hexagonal Mg₂Mo₃O₈ (P6₃mc, #186)
functional: r2SCAN+U
percent change of axes for 1 percent of volume (a): 0.25
percent change of axes for 1 percent of volume (c): 0.50

trigonal Mn₄Fe₂Ga₃ (011̄3) (P3̄m1, #164)
functional: r²SCAN
work function: 4.54 eV

orthorhombic As₂O₅ (arsenic pentoxide) (P2₁2₁2₁, #19)
functional: r²SCAN
shear modulus: 46.2 GPa
Young's modulus: 120 GPa
Poisson ratio: 0.29
density: 4.46 g/cm³
hydrostatic bulk modulus: 88.6 GPa
universal anisotropy index: 3.8
experimental value: bulk modulus 78.1 GPa; As2O5 (amorphous): density 4.32 g/cm³ (298 K)

Ge3Si2C (Cm), at 12 GPa
functional: GFN1-xTB (tight binding)
volume: 17.0 Å³/atom

orthorhombic YRhGe₂ (Immm, #71)
functional: r2SCAN with spin–orbit coupling
remark: The undoped crystal's own electrons and holes change the coefficient by 10 μV/K or more up to 10²¹ per cm³ at 300 K, up to 10²¹ at 600 K and up to 10²¹ at 900 K, and the second set's often at heavier doping and lower temperature too. Those values, of which some even have their sign reversed, hang on the overlap, and on giving electrons and holes the same relaxation time
undoped conductivity over relaxation time (300 K): 210 ×10¹⁸ per Ω m s
undoped conductivity over relaxation time (600 K): 210 ×10¹⁸ per Ω m s
undoped conductivity over relaxation time (900 K): 210 ×10¹⁸ per Ω m s

orthorhombic Li₄Th₃Sn₄ (Immm, #71)
functional: r²SCAN
states at Fermi level with spin-orbit coupling: 0.39 per eV per atom

monoclinic Np₂BrCl₅ (Pm, #6)
functional: HSE
calculated least direct gap: 3.76 eV

hexagonal Ti₂CoAl₃ (P6₃/mmc, #194)
functional: r²SCAN
states at the Fermi level per eV per atom of its element (Ti 3d): 0.67
states at the Fermi level per eV per atom of its element (Co 3d): 0.64
states at the Fermi level per eV per atom of its element (Al 3p): 0.14

MnCo2Al (Fm-3m)
functional: PBEsol+DMFT
largest lasting moment of a d shell in the paramagnet: 3.191 μB
largest instantaneous moment of a d shell: 3.424 μB

monoclinic Y₃Si₂S₈Br (C2/c, #15)
functional: r²SCAN
calculated band gap: 2.82 eV

rhombohedral CaIn₂P₂ (R3̄m, #166)
functional: r2SCAN+rVV10
vibrational free energy (50 K): 34 meV/atom
vibrational free energy (100 K): 30 meV/atom
vibrational free energy (200 K): 11 meV/atom
vibrational free energy (298 K): -18 meV/atom
vibrational free energy (600 K): -149 meV/atom
vibrational free energy (1000 K): -381 meV/atom

orthorhombic NdFeO₃ (neodymium orthoferrite) (Pnma, #62), absolute temperature 300 K
functional: r2SCAN+U
median free path (heat carriers): 55 nm
median speed (heat carriers): 3.1 km/s
median lifetime (heat carriers): 17 ps

monoclinic Mg₂ZnGa (P2₁/m, #11)
functional: r²SCAN
width of hyperbolic range: 0.41 eV
mean interband ε2 from 800 to 2500 nm: 23

triclinic K₂U₃O₈(IO₃)₄ (011) (P1̄, #2), top layer K, then O
functional: r²SCAN
outer atoms move out from slab middle (K): -0.30 Å

triclinic Cu₆OF₁₁ (P1, #1)
functional: r²SCAN
hole mass (at 18° from a): 3.9 m_e
hole mass (at 19° from the normal to the ab plane): 5.8 m_e
hole mass (at 4° from the normal to the ac plane): 38 m_e

monoclinic YAM, V_Y center, Wyckoff site 4e at 0.41, 0.63, 0.06, growth conditions giving the lowest defect formation energy
functional: r2SCAN with HSE06 band edges
formation energy with Fermi level at valence band top (charge -3): 11.12 eV